DFT results

[HSEsol] C4H10Br2CuN10 in P-1, No. 2, at 4 GPa: calculated bandgap energy = 2.89 eV
[PBE0] Ba2As2O7 in P-1, No. 2: calculated bandgap energy = 6.36 eV
[GLLB-SC] stannite Cu2CdSiTe4, +1% biaxial strain in the (001) plane: calculated bandgap energy = 1.06 eV
[r²SCAN] Ba2RhPt3As4 in P-4m2, No. 115: calculated bandgap energy = 0.00 eV
[HSE] CaTi2Ga4 in I4/mmm, No. 139, (100) slab, 10.2 Å film: calculated bandgap energy = 0.00 eV
[HSE] ZnBe2Te3 in Cc, No. 9: calculated bandgap energy = 2.77 eV
[r²SCAN] HfTaNbWC4 in Cm, No. 8: calculated bandgap energy = 0.00 eV
[HSE] Cs2NaHoI6 in I4/m, No. 87 (remark: 4f levels left out): calculated bandgap energy = 4.45 eV
[HSE] Cs3Ru2As3 in P2_1/m, No. 11: calculated bandgap energy = 0.00 eV
[HSE] C8H17NSSi in P-1, No. 2: calculated bandgap energy = 3.89 eV
[HSE] AlSb in P-42_1m, No. 113: calculated bandgap energy = 1.23 eV [measured: AlSb (sphalerite, F-43m): band gap = 1.6 eV (298 K)]
[GGA-PBEsol] LiO2 in Pbca, No. 61: calculated bandgap energy = 0.29 eV
[HSE] BaAu2GeS4 in I222, No. 23: calculated bandgap energy = 1.55 eV
[HSE06@PBE] Ga4AlAs5 in Cm, (010) surface, 4.0 Å film: calculated bandgap energy = 2.33 eV [measured: Al0.2Ga0.8As (alloy, F-43m): band gap = 1.7 eV (film, host layers of quantum well solar cell)]
[HSE] Y3Ni3Mg2N2 in R-3m, No. 166: calculated bandgap energy = 0.00 eV
[r²SCAN] CaFeAgP in P4/nmm: calculated bandgap energy = 0.00 eV
[HSE03] CsLi2BiBr6 in R-3, No. 148: calculated bandgap energy = 4.03 eV
[r²SCAN] YAu2Al in Fm-3m, No. 225, on the lattice of YAu2In: calculated bandgap energy = 0.00 eV
[HISS] Fe3Sn in P6_3/mmc, No. 194: calculated bandgap energy = 0.00 eV
[r²SCAN] ordered RhSn0.5Si0.5S in P-1, No. 2, 4 + 4 superlattice: calculated bandgap energy = 0.00 eV
[HSE] Sc5SiTe4 in I4/m, (100) surface, 4.5 Å film: calculated bandgap energy = 0.00 eV
[r²SCAN] LaMgPd5P2 in P4/mmm, No. 123: calculated bandgap energy = 0.00 eV
[GW (G0W0 from PBEsol)] Ag2HgSiS4 in Pmn2_1, No. 31: calculated bandgap energy = 1.35 eV
[RS-DDH] N2S3O2 in C2/c, No. 15, at 6 GPa: calculated bandgap energy = 2.08 eV